formula & space group & functional & net moment per formula unit [μB] \\
\hline
AsSeU & P4/nmm & DFT (r2SCAN) & 2.66 \\